{"compound": "NbNiIn", "space_group": "I4mm", "method": "r²SCAN", "absorptive part of the interband relative permittivity at 3 eV": 20, "absorptive part of the interband relative permittivity at 5 eV": 11}
{"compound": "Li12Cd6In", "space_group": "R-3", "method": "r²SCAN", "shear modulus [GPa]": 16, "elastic modulus (E) [GPa]": 40}
{"compound": "TiSi(210) deposited on Zr3GeO8(001)", "method": "r²SCAN+rVV10", "remark": "this method failed a lab check: work of separation", "ideal work of separation [J m-2]": 1.68}
{"compound": "Ba4Se3S", "space_group": "Cmmm", "method": "r²SCAN+rVV10", "second-order elastic constant C44 [GPa]": 16.6, "second-order elastic constant C55 [GPa]": 41.7, "second-order elastic constant C66 [GPa]": 16.6}
{"compound": "BiTaO4", "space_group": "Cm", "method": "LDA", "remark": "doubtful: it includes the strain energy of another functional's geometry", "E_form [eV per atom]": -2.46}
{"compound": "CePO4", "space_group": "P6222", "method": "r²SCAN+U", "magnetization [T]": 0.041}
{"compound": "Mg2NiGa3", "space_group": "Cmcm", "method": "r²SCAN", "K_0 [GPa]": 86}
{"compound": "Cs2RbCdF6", "space_group": "C2/m", "method": "SevenNet-0 (machine-learned potential)", "mean atomic volume [Å³/atom]": 22.8}
{"compound": "Tl4Ce3PuSe8", "space_group": "R-3m", "method": "r²SCAN+rVV10", "E_coh [eV per atom]": 4.51, "density [g/cm³]": 7.14, "formation energy with SOC [eV per atom]": -1.485}
{"compound": "Zr6AgIn", "space_group": "Pm-3", "method": "r²SCAN", "E_form [eV per atom]": -0.15}
{"compound": "ordered WS0.5Se1.5", "space_group": "P-1", "method": "r²SCAN+rVV10", "minimum optical phonon frequency ω_min at the Γ point (imaginary modes negative) [cm^-1]": 107.8}
{"compound": "Sn3Ge3Si", "space_group": "P1", "system": "neutral Si vacancy (site 1 of 2), 42-atom simulation cell", "method": "GGA-PBEsol", "average outward displacement of the defect's nearest neighbors [Å]": -0.499, "maximum change in position of a host atom [Å]": 1.936}
{"compound": "BiAsO3", "space_group": "P21/c", "method": "r²SCAN", "electric field gradient (EFG) V_zz at bismuth nuclei [×10²¹ V/m²]": -43.1, "quadrupole asymmetry parameter for bismuth": 0.38, "magnitude of the Bi quadrupole coupling constant [MHz]": 439, "highest Bi NQR frequency [MHz]": 72.4, "electric field gradient (EFG) V_zz at arsenic nuclei [×10²¹ V/m²]": -24.7, "quadrupole asymmetry parameter for arsenic": 0.23}
{"compound": "PrNdH2I4", "space_group": "P-6m2", "method": "r²SCAN+rVV10", "remark": "4f levels left out", "energy above the ground-state hull [meV/atom]": 1, "density [g/cm³]": 5.74, "formation energy with SOC [eV per atom]": -1.426}
{"compound": "Mn2Te3", "space_group": "P21/m", "method": "r²SCAN", "magnetization [T]": 0.70, "Fermi-level spin polarization [%]": 97}
{"compound": "Co3Ni", "space_group": "Pm-3m", "system": "at 6 GPa", "method": "r²SCAN", "minimum optical phonon frequency ω_min at the Γ point (imaginary modes negative) [cm^-1]": 194.9}